{"compound": "HgBiSb", "space_group": "No. 12", "method": "DFT (PBEsol)", "a-axis length [Å]": 6.249, "unit-cell parameter b [Å]": 6.249, "c [Å]": 9.074, "density ρ [g/cm3]": 9.960, "average nearest-neighbour interatomic distance [Å]": 2.960, "β (conventional cell) [°]": 90.48}